According to MACE-MPA-0 (machine-learned potential), Ir₂Nb₂Ca [I4/mmm] has a unit cell volume (Z = 2) of 207.5 Å³.

At the LDA level, Hg3SSeTe [Imm2] shows a unit cell volume (12 atoms) of 345.5 Å³.

At the PBEsol level, InBAl₃N₅ [R3m] shows a unit cell volume (hexagonal axes, Z = 3) of 314.7 Å³ and a volume per atom of 10.49 Å³.

According to HSE06, GaAlAs₂O₈ [P2₁/m] has a unit cell volume of 264.7 Å³ and a number of formula units Z of 2.

At the PBE level, Hf2Zr2Si4SeS3 [I4mm] shows a unit cell volume (24 atoms) of 417.6 Å³ and a volume per atom of 17.40 Å³.

According to PBEsol, AlRu₃IrTa₃ [I4mm] has a unit cell volume (Z = 4) of 480.2 Å³.

At the r²SCAN+D3(BJ) level, C₄Cl₃CoO₄Ge [R3] shows a unit cell volume (hexagonal axes) of 745.0 Å³ and a number of atoms in the cell of 39.

According to r²SCANh, BeAg₂GeSe₄ [I-4] has a unit cell volume of 366.9 Å³ and a number of formula units Z of 2.

At the r²SCAN+rVV10 level, As2S9 [R32] shows a unit cell volume (hexagonal axes) of 1263 Å³, a number of formula units Z of 3 and a volume per atom of 38.26 Å³.

At the r²SCAN level, Cu₃AgPd [C2/c] shows a unit cell volume (Z = 4) of 266.6 Å³ and a volume per atom of 13.33 Å³.

According to r²SCAN+rVV10, InHg₂Sb₅ [Cm] has a unit cell volume (Z = 2) of 460.0 Å³ and a volume per atom of 28.75 Å³.

At the r²SCAN+U+rVV10 level, CsMgCrCl6 [P312] shows a unit cell volume of 265.8 Å³, a number of atoms in the cell of 9 and a volume per atom of 29.53 Å³.

At the HSE06 level, SnPdNiHf [F-43m] shows a unit cell volume of 263.6 Å³ and a number of atoms in the cell of 16.

According to r²SCAN+rVV10, KBrF [I4/mmm] has a unit cell volume (Z = 4) of 277.3 Å³.

According to LDA, Ga₃AlSc₂N₆ [P2/m] has a unit cell volume of 116.3 Å³, a number of formula units Z of 1 and a volume per atom of 9.688 Å³.

At the r²SCAN level, MgSc₂C [P6₃/mmc] shows a unit cell volume (Z = 2) of 155.1 Å³ and a volume per atom of 19.39 Å³.

At the OFR2 level, Sn₂Co₂Ni [P3m1] shows a unit cell volume (Z = 1) of 74.73 Å³.

At the r²SCAN level, TlPd₃Fe [Cmmm] shows a unit cell volume of 322.4 Å³ and a number of atoms in the cell of 20.

At the r²SCAN+rVV10 level, Zn₂CdI₅ [C2/m] shows a unit cell volume of 1154 Å³ and a number of formula units Z of 4.

At the r²SCAN level, CuY₇S₅ [Cmcm] shows a unit cell volume (52 atoms) of 1169 Å³.

At the vdW-DF-cx level, InF [Pm-3m] shows a unit cell volume (Z = 1) of 35.49 Å³.

According to r²SCAN, barium manganese niobate [P-3m1] has a unit cell volume (Z = 1) of 210.3 Å³ and a volume per atom of 14.02 Å³.

At the PBE level, Ni₃Sc₂As [P6₃/mmc] shows a unit cell volume of 172.0 Å³ and a number of atoms in the cell of 12.

At the r²SCAN level, diruthenium phosphide [Pnma] shows a unit cell volume of 157.7 Å³ and a number of atoms in the cell of 12.